Simulation summary

DFT-r2SCAN gives HfZr2IrAu2Al3 (space group Amm2) a CIE 1976 lightness of 75, a CIELAB a* of 0.00, a yellowness (b*) of 2 and a CIELAB chroma C* of 2.
DFT-r2SCAN gives the Sr-Ca-Zn compound Sr3Ca12Zn (space group P4/mmm, no. 123) a CIE 1976 lightness of 89, a CIELAB a* of -4, a yellowness (b*) of 14 and a CIELAB chroma C* of 15.
DFT-r2SCAN gives the Y-Cu-Ga compound Y2Cu3Ga5 (space group P-4m2, no. 115) a CIE 1976 lightness of 77, a CIELAB a* of 0.00, a yellowness (b*) of 4 and a CIELAB chroma C* of 4.
DFT-r2SCAN gives CaMg4Cu2 (space group Cmmm) a CIE 1976 lightness of 91, a CIELAB a* of -1, a yellowness (b*) of 8 and a CIELAB chroma C* of 8.